Computed values

Al9CrO12(BO3)2 [P1] / r2SCAN+U and HSE06 (remark: signs depend on the cell's orientation) / piezoelectric stress constant (e31): 0.05 C/m² / piezoelectric stress constant (e32): 0.01 C/m² / piezoelectric stress constant (e33): -0.03 C/m² / piezoelectric stress constant (e34): 0.11 C/m² / piezoelectric stress constant (e35): 0.03 C/m² / piezoelectric stress constant (e36): 0.00 C/m²
4H-ZnS [P63mc] / r2SCAN (remark: signs depend on the cell's orientation) / piezoelectric stress constant (e15): -0.09 C/m² / piezoelectric stress constant (e31): -0.11 C/m² / piezoelectric stress constant (e33): 0.16 C/m²
Se3S2 [Cc] / r2SCAN+rVV10 and r2SCAN (remark: signs depend on the cell's orientation) / piezoelectric stress constant (e31): 0.02 C/m² / piezoelectric stress constant (e32): -0.02 C/m² / piezoelectric stress constant (e33): -0.01 C/m² / piezoelectric stress constant (e35): 0.05 C/m²
GeVMoO6 [Pc] / r2SCAN+U and HSE06 (remark: signs depend on the cell's orientation) / piezoelectric stress constant (e11): -0.81 C/m² / piezoelectric stress constant (e12): -0.76 C/m² / piezoelectric stress constant (e13): -0.18 C/m² / piezoelectric stress constant (e15): 0.27 C/m² / piezoelectric stress constant (e24): 0.32 C/m² / piezoelectric stress constant (e26): -1.22 C/m²
trigonal ordered Cd0.5Zn0.5O [P3m1, No. 156] / r2SCAN (remark: signs depend on the cell's orientation) / piezoelectric stress constant (e15): -0.67 C/m² / piezoelectric stress constant (e22): 0.31 C/m² / piezoelectric stress constant (e31): -0.51 C/m² / piezoelectric stress constant (e33): 1.02 C/m²
tetragonal LaIn(AsO4)2 [I-4, No. 82] / r2SCAN (remark: signs depend on the cell's orientation) / piezoelectric stress constant (e14): -0.17 C/m² / piezoelectric stress constant (e15): 1.10 C/m² / piezoelectric stress constant (e31): 1.10 C/m² / piezoelectric stress constant (e36): 0.03 C/m²
monoclinic PdPt2F9 [C2, No. 5] / r2SCAN and PBEsol+U (remark: signs depend on the cell's orientation) / piezoelectric stress constant (e34): -0.58 C/m² / piezoelectric stress constant (e36): -0.41 C/m²